Calculated properties

PdCu in R-3m, #166 by r2SCAN+D3(BJ)-ATM => cell volume (hexagonal axes, 6 atoms) 79.57 Å³
Si4C3Ge in Pm by PET-OMat-S (machine-learned potential) => cell volume 101.7 Å³, number of atoms in the cell 8
Ni3Pt4Cu in P4/mmm, #123 by hybrid DFT (HSE06) (remark: doubtful) => cell volume (Z = 1) 108.7 Å³
Sc4InSiC2 in P-6m2, #187 by DFT (r2SCAN) => cell volume 139.8 Å³, number of formula units Z 1